[DFT-r2SCAN] ordered W1.5Mo0.5AlC in P3m1: bulk resistivity at room temperature = 27.7 uOhm cm
[DFT-r2SCAN] YB in R-3m: bulk resistivity at room temperature = 43.0 uOhm cm
[DFT-r2SCAN] Pt, under biaxial strain of +0.5% in the (110) plane: bulk resistivity at room temperature = 10.3 uOhm cm; vs experiment: unstrained Pt (Fm-3m): resistivity 10.5 μΩ cm (bulk value)
[DFT-PBEsol] Nb6WZn in I4/mmm: bulk resistivity at room temperature = 44.6 uOhm cm
[DFT-r2SCAN] ScRhCu2 in I4/mmm: bulk resistivity at room temperature = 11.9 uOhm cm
[DFT-r2SCAN] TiRuPdGa in I-4m2: bulk resistivity at room temperature = 24.4 uOhm cm
[DFT-r2SCAN] Y2ZrN3 in P-3m1: bulk resistivity at room temperature = 22.0 uOhm cm
[DFT-PBEsol] Zr2Hf3Ir in R-3m: bulk resistivity at room temperature = 49.1 uOhm cm